Calculated properties

Compound, Symmetry, Functional, Result
O4PtSr3, I4/mmm, MACE-MPA-0 (machine-learned potential), cell volume V 261.3 Å³; number of atoms in the cell 16; volume per atom 16.33 Å³
Au2Tl2I3Br5, P1, rVV10, cell volume V 425.9 Å³; number of atoms in the cell 12
MnP2RuY, I-4m2, HISS, cell volume V (Z = 2) 145.7 Å³
HSSeY, Pm, HSE06+D3, cell volume V 186.7 Å³; number of atoms in the cell 8